DFT results

Crystal; Space group; System; Theory; Remark; Result
LaNb2Ge2; I4/mmm; -; r2SCAN; metallic, and in good metals electrons carry most of the heat; "bulk modulus divided by modulus of rigidity 2.27; compressional wave velocity 5.01 km s⁻¹; transverse elastic wave velocity v_t 2.64 km s⁻¹; average sound velocity 2.95 km s⁻¹; characteristic Debye temperature Θ 319 K; glass limit of κ_lat 0.76 W m⁻¹ K⁻¹"
triclinic (ClF2)(PF6); P-1, No. 2; -; HSE06; -; computed lowest direct bandgap 5.51 eV
TaMnNiPt; Pmmm; -; r2SCAN with spin–orbit coupling; -; μ₀M_spin 0.41 T
trigonal NaBa3Ru2O9; P-3m1, No. 164; Ca atom occupying a Ba lattice site (site 1 of 2), on 1 of 6 sublattice sites; r2SCAN; -; "lattice parameter a 5.688 Å; lattice parameter c 7.133 Å; average distance from the impurity site to the 12 nearest atoms 2.797 Å; relative change in volume per atom -1.601 %"
rhombohedral ZnIrF6; R-3, No. 148; (0001) slab, top layer a half-occupied layer of Zn, then 3 F, from the bulk band edges; r2SCAN; -; surface EA 7.39 eV
monoclinic K4Fe2O5; P2_1/c, No. 14; -; r2SCAN+U shifted to the HSE06 gap; -; "threshold energy for direct absorption of 1 per micrometer 4.41 eV; computed offset of the absorption onset above the band gap 0.14 eV; threshold energy for direct absorption of 10 per micrometer 4.50 eV; α_dir(589 nm) 0.00 per μm; theoretical maximum power conversion efficiency of a 0.5 μm thick solar cell from direct absorption 0.0 %"
rhombohedral KNa2Au3SbAs; R3m, No. 160; -; HSE06; -; lowest Γ-point phonon frequency excluding acoustic modes (imaginary reported as negative) 33.97 cm-1
tetragonal V4S9Br4; P4/nmm, No. 129; -; r2SCAN+rVV10; -; "vibrational free energy at 50 K 43 meV atom⁻¹; vibrational free energy at 100 K 40 meV atom⁻¹; vibrational free energy at 200 K 24 meV atom⁻¹; vibrational free energy at 298 K -1 meV atom⁻¹; vibrational free energy at 600 K -119 meV atom⁻¹; vibrational free energy at 1000 K -334 meV atom⁻¹"
cubic HgRh2Se4; Fd-3m, No. 227; N atom occupying a Se lattice site, in the growth regime where the defect forms most readily; r2SCAN with HSE06 band edges; -; formation energy with the Fermi level at midgap 3.85 eV
CaCu2O4; I41/a; (211) surface; the study of adsorption in HSE06+D4 (starting from r2SCAN's structures); -; adsorption energy E_ads of OH calculated using HSE06 with the D4 dispersion correction -0.89 eV
monoclinic Cu2CdSiTeSe3; Cm, No. 8; (11-1) slab, top layer a half-occupied layer of Cd, then Se, from the bulk band edges; r2SCAN; -; surface EA 4.35 eV
cubic cesium hexachlororhenate (Cs2ReCl6); Fm-3m, No. 225; -; r2SCAN+rVV10; -; energy separation to the next valence band of the same spin 0.10 eV